{"compound": "Pb2Sn3C5", "space_group": "C2", "method": "DFT-PBEsol", "cell volume V [Å³]": 345.9, "number of formula units Z": 2, "volume per atom [Å³]": 17.30}
{"compound": "La4Sb3S", "space_group": "P2/c", "method": "DFT-r2SCAN", "cell volume V (Z = 2) [Å³]": 524.8}
{"compound": "In2GaAlAs4", "space_group": "P3m1", "method": "PET-OMAD-S (machine-learned potential)", "cell volume V [Å³]": 204.1, "number of formula units Z": 1, "volume per atom [Å³]": 25.51}
{"compound": "AuCu4", "space_group": "I4/mmm", "method": "PET-MAD-S 1.6 (machine-learned potential)", "cell volume V (10 atoms) [Å³]": 127.0}
{"compound": "SmFeCo", "space_group": "Imma", "method": "DFT-r2SCAN", "cell volume V (12 atoms) [Å³]": 198.7}
{"compound": "L12 Fe3Ni", "method": "DFT-PBEsol", "cell volume V [Å³]": 42.92, "number of atoms in the cell": 4}
{"compound": "Zn2Cd2SSeTe2", "space_group": "Fmm2", "method": "DFT-PBEsol", "cell volume V (32 atoms) [Å³]": 864.0}
{"compound": "TiCu2", "space_group": "P6/mmm", "method": "DFT (LDA)", "cell volume V [Å³]": 37.09, "number of formula units Z": 1, "volume per atom [Å³]": 12.36}
{"compound": "TaMo2S6", "space_group": "Cm", "method": "rev-vdW-DF2", "cell volume V [Å³]": 326.1, "number of formula units Z": 2}
{"compound": "Ag5Cu4", "space_group": "P-3m1", "method": "DFT-r2SCAN", "cell volume V [Å³]": 133.7, "number of atoms in the cell": 9, "volume per atom [Å³]": 14.86}
{"compound": "Sr2Zn3Al", "space_group": "Cm", "method": "N12", "cell volume V (12 atoms) [Å³]": 279.9}
{"compound": "Nb2CoIr3", "space_group": "C2/m", "method": "DFT-r2SCAN", "remark": "doubtful", "cell volume V (Z = 2) [Å³]": 182.2}
{"compound": "Ga2AlP3", "space_group": "C2221", "method": "DFT-PBEsol", "cell volume V (Z = 4) [Å³]": 485.7, "volume per atom [Å³]": 20.24}
{"compound": "Zr5Se4", "space_group": "I4/m", "method": "TM", "cell volume V (Z = 2) [Å³]": 390.7, "volume per atom [Å³]": 21.70}
{"compound": "hafnium titanate", "space_group": "C2/m", "method": "MACE-MPA-0 (machine-learned potential)", "cell volume V (24 atoms) [Å³]": 311.9}
{"compound": "Ca4Mg3", "space_group": "I4/mmm", "method": "DFT-r2SCAN", "cell volume V [Å³]": 462.3, "number of formula units Z": 2, "volume per atom [Å³]": 33.02}
{"compound": "Sc3NiGa3Ge2", "space_group": "P-62m", "method": "SevenNet-0 (machine-learned potential)", "cell volume V [Å³]": 151.9, "number of formula units Z": 1, "volume per atom [Å³]": 16.87}
{"compound": "LaCuGe", "space_group": "P63/mmc", "method": "PET-OMat-S (machine-learned potential)", "cell volume V [Å³]": 132.2, "number of formula units Z": 2, "volume per atom [Å³]": 22.04}
{"compound": "Ge4SSe3", "space_group": "Pm", "method": "rev-vdW-DF2", "cell volume V [Å³]": 182.6, "number of formula units Z": 1}
{"compound": "Mn2HF3", "space_group": "C222", "method": "r2SCAN+U", "cell volume V [Å³]": 336.7, "number of atoms in the cell": 24}
{"compound": "CsPHSe3", "space_group": "C2/m", "method": "r2SCAN+rVV10", "cell volume V (Z = 4) [Å³]": 653.0}
{"compound": "Ti6PtAl", "space_group": "Pm-3", "method": "AM05", "cell volume V [Å³]": 125.8, "number of formula units Z": 1}
{"compound": "Ga2PN", "space_group": "P4/mmm", "method": "LAK", "cell volume V (4 atoms) [Å³]": 54.55, "volume per atom [Å³]": 13.64}
{"compound": "Li8Co3S8", "space_group": "R3m", "method": "DFT-r2SCAN", "cell volume V (hexagonal axes) [Å³]": 1020, "number of atoms in the cell": 57}